Computed values

SnTiSi$_2$O$_7$ [C2] by SevenNet-0 (machine-learned potential) → lowest ω$_{opt}$(Γ) (< 0 if imaginary) 34.89 cm⁻¹
ordered WS$_{1.5}$Te$_{0.5}$ [P3m1], under uniaxial strain of +2% in the [11$\bar{2}$0] direction by rVV10 → lowest ω$_{opt}$(Γ) (< 0 if imaginary) 22.46 cm⁻¹
AlAsO4 [F-43m] by GGA-PBEsol → lowest ω$_{opt}$(Γ) (< 0 if imaginary) -114.8 cm⁻¹, average high-frequency dielectric constant 2.130, static refractive index n(0) averaged over directions 1.459, n$_e$ − n$_o$ 0.000; vs observed: AlAsO4 (trigonal, P3121): refractive index = 1.596 (at 589.6 nm)
BeZn2Ge3As6 [C2] by SevenNet-0 (machine-learned potential) → lowest ω$_{opt}$(Γ) (< 0 if imaginary) 60.81 cm⁻¹
Lu$_2$ScBiO$_6$ [R3] by r2SCAN meta-GGA → lowest ω$_{opt}$(Γ) (< 0 if imaginary) 99.62 cm⁻¹, average high-frequency dielectric constant 4.813, static refractive index n(0) averaged over directions 2.194, n$_e$ − n$_o$ -0.049
2H-NbSe2 [P63/mmc], +1.5% biaxial strain in the (0001) plane by r²SCAN+D3(BJ) → lowest ω$_{opt}$(Γ) (< 0 if imaginary) 18.68 cm⁻¹
Ga5Al3Sb4As4 [Amm2], +1.5% uniaxial strain along [100] by r2SCAN meta-GGA → lowest ω$_{opt}$(Γ) (< 0 if imaginary) 53.23 cm⁻¹
MgZn$_2$SSe$_2$ [I$\bar{4}$m2], under biaxial strain of +1% in the (100) plane by GGA-PBEsol → lowest ω$_{opt}$(Γ) (< 0 if imaginary) 60.76 cm⁻¹, κ$_l$,avg (300 K) 11.44 W/(m K), κ$_L$ (⊥ c, 300 K) 13.23 W/(m K), mean κ$_{lat}$ of the monoisotopic crystal at T = 300 K 11.93 W/(m K)
Li2ZnSiS2Te2 [C2] by r2SCAN meta-GGA → lowest ω$_{opt}$(Γ) (< 0 if imaginary) 72.63 cm⁻¹
Sc$_3$In$_3$Ga$_2$N$_8$ [P2/m] by GGA-PBEsol → lowest ω$_{opt}$(Γ) (< 0 if imaginary) 76.45 cm⁻¹, average high-frequency dielectric constant 9.591, static refractive index n(0) averaged over directions 3.097
BiSbGeO$_5$ [Cm], under uniaxial strain of +0.8% in the [001] direction by r2SCAN meta-GGA → lowest ω$_{opt}$(Γ) (< 0 if imaginary) 19.72 cm⁻¹, average high-frequency dielectric constant 4.699, static refractive index n(0) averaged over directions 2.168
Cd$_7$Se$_5$Te$_2$ [R$\bar{3}$m] by PET-MAD-S 1.6 (machine-learned potential) → lowest ω$_{opt}$(Γ) (< 0 if imaginary) 27.63 cm⁻¹
TaOsRh$_2$ [P4/mmm] by HSE06 hybrid DFT (remark: doubtful: differences from other cells or methods may come from unequal k-meshes, smearings or other settings) → lowest ω$_{opt}$(Γ) (< 0 if imaginary) 132.4 cm⁻¹
TaIr$_2$Cu [I4/mmm] by PET-MAD-S 1.6 (machine-learned potential) → lowest ω$_{opt}$(Γ) (< 0 if imaginary) 129.3 cm⁻¹
Cd$_3$STe$_2$ [Imm2], under biaxial strain of -2% in the (001) plane by HSE06 hybrid DFT → lowest ω$_{opt}$(Γ) (< 0 if imaginary) 36.68 cm⁻¹
Li2Ga [Cmcm], -1% uniaxial strain along [010] by PET-MAD-S 1.6 (machine-learned potential) → lowest ω$_{opt}$(Γ) (< 0 if imaginary) 72.69 cm⁻¹
CdSc$_3$Ag$_2$ [P4/mmm] by PET-MAD-S 1.6 (machine-learned potential) → lowest ω$_{opt}$(Γ) (< 0 if imaginary) 77.31 cm⁻¹
TiNbRu [I4mm] by GGA-PBEsol → lowest ω$_{opt}$(Γ) (< 0 if imaginary) 174.0 cm⁻¹
CaCuF$_6$ [R$\bar{3}$] by GGA-PBEsol → lowest ω$_{opt}$(Γ) (< 0 if imaginary) 105.0 cm⁻¹
YRu$_2$Ga$_2$C [P4/mmm], in the YFe$_2$Ga$_2$C lattice by r2SCAN meta-GGA → lowest ω$_{opt}$(Γ) (< 0 if imaginary) 75.21 cm⁻¹
InGa$_2$AlAs$_4$ [Pmm2], under biaxial strain of +1.6% in the (100) plane by SevenNet-0 (machine-learned potential) → lowest ω$_{opt}$(Γ) (< 0 if imaginary) 52.11 cm⁻¹
BiRhI$_6$ [C2], under uniaxial strain of -2.25% in the [100] direction by r²SCAN+D3(BJ) → lowest ω$_{opt}$(Γ) (< 0 if imaginary) 20.41 cm⁻¹
Ca$_2$YAuO$_6$ [Fm$\bar{3}$m] by optPBE-vdW → lowest ω$_{opt}$(Γ) (< 0 if imaginary) -227.0 cm⁻¹
Li$_2$TlRhO$_4$ [P2/m] by GGA-PBEsol → lowest ω$_{opt}$(Γ) (< 0 if imaginary) -145.2 cm⁻¹
AuLaO$_2$ [R$\bar{3}$m], in the AgLaO$_2$ lattice by optPBE-vdW → lowest ω$_{opt}$(Γ) (< 0 if imaginary) 80.81 cm⁻¹
GeSi$_6$C [P3m1], under biaxial strain of +1.5% in the (0001) plane by r2SCAN meta-GGA → lowest ω$_{opt}$(Γ) (< 0 if imaginary) 73.89 cm⁻¹
Sc$_2$N$_3$ [P$\bar{3}$m1], in the U$_2$N$_3$ lattice by GGA-PBEsol → lowest ω$_{opt}$(Γ) (< 0 if imaginary) -187.2 cm⁻¹
Ta$_2$ZrV$_2$N$_5$ [P3m1] by PET-OMAD-S (machine-learned potential) → lowest ω$_{opt}$(Γ) (< 0 if imaginary) 78.73 cm⁻¹
B2 PdIn, under biaxial strain of +2% in the (111) plane by PET-MAD-S 1.6 (machine-learned potential) → lowest ω$_{opt}$(Γ) (< 0 if imaginary) 112.7 cm⁻¹
HgZn3Te4 [Amm2] by GGA-PBEsol → lowest ω$_{opt}$(Γ) (< 0 if imaginary) 22.25 cm⁻¹, κ$_l$,avg (300 K) 3.364 W/(m K), mean κ$_{lat}$ of the monoisotopic crystal at T = 300 K 3.418 W/(m K)
TiIrRhPt [Pmmm], under uniaxial strain of +3% in the [100] direction by GGA-PBEsol → lowest ω$_{opt}$(Γ) (< 0 if imaginary) 126.3 cm⁻¹
CoAgTe4 [P2/m], at 1 GPa by PET-OMAD-S (machine-learned potential) → lowest ω$_{opt}$(Γ) (< 0 if imaginary) 62.55 cm⁻¹